Task: estimate the DFT-PBEsol result for tetragonal BeZnGe2N4 (I-42m) (remark: doubtful: it relaxed to a cell whose proportions differ from the given one's by over 8%).
Answer: volume 10.2 Å³ per atom

Q: What does rev-vdW-DF2 give for orthorhombic La2O2Te5 (Cmcm)?
A: The volume is 27.6 Å³ per atom.

Q: What does DFT (r2SCAN) give for monoclinic CsBS3O11 (P21/c)?
A: The volume is 15.4 Å³ per atom.

Task: estimate the DFT (r2SCAN) result for Li2AgAuS2 (C2/m).
Answer: volume 19.1 Å³ per atom